Simulation summary

compound & space group & theory & result \\
\hline
Zr12Nb3Ni15In10Bi5 & C2 & revTPSS & unit cell volume 1692 Å³; number of formula units Z 2 \\
tetragonal SrYCd$_4$ & No. 119 & DFT-LDA & unit cell volume 313.8 Å³; number of atoms in the cell 12 \\
orthorhombic ZrTiNbN$_3$ & No. 44 & r²SCAN & volume of the conventional unit cell 129.6 Å³; number of formula units Z 2; volume per atom 10.80 Å³ \\
scheelite-type BaWO4 & I41/a & HSE & unit-cell volume (Z = 4) 407.0 Å³; volume per atom 16.96 Å³ \\
trigonal PbZn$_5$S$_4$Se$_2$ & No. 156 & r²SCAN & unit cell volume (12 atoms) 270.0 Å³; volume per atom 22.50 Å³ \\
Y8P4TeSe3 & Imm2 & PET-MAD-S 1.6 (machine-learned potential) & conventional cell volume (32 atoms) 783.1 Å³ \\
rhombohedral CdZnTe$_2$ & No. 160 & PW91 & unit cell volume (hexagonal axes) 392.6 Å³; number of atoms in the cell 12 \\
monoclinic Hf$_2$Zr$_3$N$_5$ & No. 12 & GGA-PBEsol & unit cell volume 232.8 Å³; number of formula units Z 2 \\
monoclinic La$_4$Co$_3$O$_{10}$ & No. 14 & r2SCAN+U & cell volume 842.5 Å³; number of atoms in the cell 68; volume per atom 12.39 Å³ \\
hexagonal SmPdPb & No. 189 & r²SCAN & unit cell volume (9 atoms) 210.6 Å³ \\
niobium indium carbide MAX phase & - & r²SCAN & cell volume V 126.5 Å³; number of atoms in the cell 8; volume per atom 15.81 Å³ \\
orthorhombic tin dibromide & No. 62 & DFT-LDA & unit cell volume 346.1 Å³; number of formula units Z 4 \\
RbLaTiO4 & Pnma & r²SCAN & volume of the unit cell (Z = 4) 448.6 Å³ \\
tetragonal Sr$_2$Mn$_5$As$_4$F$_2$ & No. 115 & r²SCAN & volume of the unit cell (Z = 1) 258.4 Å³ \\
Cs$_2$NaMoCl$_6$ double perovskite & No. 225 & r2SCAN+U+rVV10 & volume of the conventional unit cell (40 atoms) 1116 Å³ \\
hexagonal La$_3$CoAl$_3$Si$_2$ & No. 189 & MS1 & unit cell volume (Z = 1) 191.9 Å³ \\